First-principles data

r2SCAN + spin-orbit coupling run on cubic pyrochlore Y₂Ge₂O₇, CB electrons finished: highest power factor over relaxation time (300 K) = 2.4 ×10¹⁰ W/(m K² s), highest power factor over relaxation time (600 K) = 6.6 ×10¹⁰ W/(m K² s), highest power factor over relaxation time (900 K) = 12 ×10¹⁰ W/(m K² s)
PBEsol run on ZrGaInAl [Pmmm] finished: lowest optical phonon at the zone centre (negative if imaginary) = 87.21 cm⁻¹, electron-phonon coupling constant λ = 0.540, electrons' mean free path at 300 K = 7.566 nm